crystal & space group & method & remark & Pockels coefficient r$_{13}$ [pm/V] & Pockels coefficient r$_{23}$ [pm/V] & Pockels coefficient r$_{51}$ [pm/V] & Pockels coefficient r$_{42}$ [pm/V] & Pockels coefficient r$_{11}$ [pm/V] & Pockels coefficient r$_{31}$ [pm/V] \\
\hline
CdSiAsP & Cc & DFT-r2SCAN & signs depend on the cell's orientation & 3.55 & -3.52 & 3.48 & -3.46 & -0.28 & 0.23 \\